First-principles data

According to r²SCAN+U, triclinic barium uranium neptunium oxide (Ba2UNpO6) (space group No. 2) has a calculated lowest direct bandgap of 0.76 eV and a calculated electronic band gap E_g with SOC included of 0.61 eV.

According to r²SCAN+rVV10, monoclinic silver scandium chloride (Ag2ScCl7) (space group No. 15) has a calculated lowest direct bandgap of 0.54 eV.

According to CAM-B3LYP, corundum-type Mg4Ta2O9 (space group No. 165) (with r2SCAN cell and atomic positions) has a calculated lowest direct bandgap of 9.19 eV.

According to HSE06 hybrid DFT, monoclinic cesium strontium bromide (Cs2Sr3Br8) (space group No. 12) has a calculated lowest direct bandgap of 5.79 eV and a calculated electronic band gap E_g with SOC included of 5.61 eV.

According to HSE06 hybrid DFT, tetragonal francium plutonium oxide (Fr2PuO5) (space group No. 123) has a calculated lowest direct bandgap of 2.24 eV, a calculated electronic band gap E_g with SOC included of 1.52 eV and a calculated min. direct gap (incl. SOC) of 1.70 eV.

At the r²SCAN+rVV10 level, triclinic C13H12ClNO2 (space group No. 2) shows a calculated lowest direct bandgap of 3.07 eV.

According to r²SCAN+rVV10, trigonal cesium gold sulfide (Cs4Au6S5) (space group No. 157) has a calculated lowest direct bandgap of 2.52 eV and a calculated electronic band gap E_g with SOC included of 2.38 eV.

According to HSE06 hybrid DFT, tetragonal PaOS (space group No. 129) has a calculated lowest direct bandgap of 1.01 eV.

At the HSE06 hybrid DFT level, tetragonal Li4OCl2 (space group No. 139) shows a calculated lowest direct bandgap of 7.11 eV and a calculated electronic band gap E_g with SOC included of 6.69 eV.

At the r2SCAN meta-GGA level, monoclinic calcium bismuth copper sulfide (CaBiCuS3) (space group No. 11) shows a calculated lowest direct bandgap of 1.33 eV and a calculated electronic band gap E_g with SOC included of 0.60 eV.

At the HSE06 hybrid DFT level, hexagonal TlICl2 (space group No. 194) shows a calculated lowest direct bandgap of 3.12 eV, a calculated electronic band gap E_g with SOC included of 2.88 eV and a calculated min. direct gap (incl. SOC) of 2.97 eV.

According to HSE06 hybrid DFT, triclinic C16H24Cl2N2O4 (space group No. 2) has a calculated lowest direct bandgap of 2.61 eV and a calculated electronic band gap E_g with SOC included of 2.61 eV.

According to HSE06 hybrid DFT, monoclinic C14H12BrNO4 (space group No. 5) has a calculated lowest direct bandgap of 4.58 eV and a calculated electronic band gap E_g with SOC included of 4.58 eV.

According to HSE06 hybrid DFT, monoclinic C2N3S3 (space group No. 14) has a calculated lowest direct bandgap of 1.56 eV.

According to r²SCAN+rVV10, orthorhombic rubidium lithium copper chloride (Rb2LiCuCl4) (space group No. 70) has a calculated lowest direct bandgap of 2.93 eV.

According to HSE06 hybrid DFT, monoclinic KNbSiO5 (space group No. 15) has a calculated lowest direct bandgap of 4.36 eV and a calculated electronic band gap E_g with SOC included of 4.28 eV.

According to HSE06 hybrid DFT, orthorhombic sodium copper fluoride (NaCuF4) (space group No. 36) has a calculated lowest direct bandgap of 3.62 eV.

According to HSE06 hybrid DFT, trigonal Ba3CdSb2O9 (space group No. 164) has a calculated lowest direct bandgap of 2.10 eV, a calculated electronic band gap E_g with SOC included of 1.92 eV and a calculated min. direct gap (incl. SOC) of 2.07 eV.

According to HSE06 hybrid DFT, scheelite-type CaWO4 has a calculated lowest direct bandgap of 5.71 eV and a calculated electronic band gap E_g with SOC included of 5.67 eV.

According to HSE06 hybrid DFT, zinc-blende CuCl (space group F-43m) has a calculated lowest direct bandgap of 2.44 eV. In the lab, it shows a band gap of 3.4 eV (direct).

According to HSE06 hybrid DFT, RbAcSe2 (space group R-3m) has a calculated lowest direct bandgap of 3.52 eV, a calculated electronic band gap E_g with SOC included of 3.11 eV and a calculated min. direct gap (incl. SOC) of 3.31 eV.

According to HSE06 hybrid DFT, orthorhombic cesium strontium gallium sulfide (CsSrGaS3) (space group No. 63) has a calculated lowest direct bandgap of 2.83 eV and a calculated electronic band gap E_g with SOC included of 2.82 eV.

At the r²SCAN+rVV10 level, tetragonal Sr2Ca2BiSbO (space group No. 107) shows a calculated lowest direct bandgap of 1.22 eV and a calculated electronic band gap E_g with SOC included of 0.70 eV.

At the r2SCAN meta-GGA level, trigonal LaYTeO6 (space group No. 163) shows a calculated lowest direct bandgap of 4.06 eV and a calculated electronic band gap E_g with SOC included of 4.07 eV.